Simulation summary

When a (111̄) slab of LaAsO₃ in #11 is calculated with r2SCAN, the r2SCAN molecular adsorption energy of H₂ is -0.09 eV.